First-principles data

According to r2SCAN+rVV10, orthorhombic Ag$_2$SnTe$_3$ (No. 70) has a bulk modulus K of 62 GPa.